First-principles data

formula & space group & method & ΔE$_f$ [eV per atom] \\
\hline
PdSb$_3$Sr & Pbcm & r²SCAN+rVV10 & -0.62 \\